{"compound": "Ag(111) [Fm-3m]/AlGaN2(010) [Pmc2_1] [wurtzite (10-10)] stack", "method": "r²SCAN+rVV10 with HSE06 band edges", "remark": "this method failed a lab check: a barrier's change between two metals on one substrate", "Schottky barrier to the conduction band [eV]": 2.18, "Schottky barrier to the valence band [eV]": 2.20}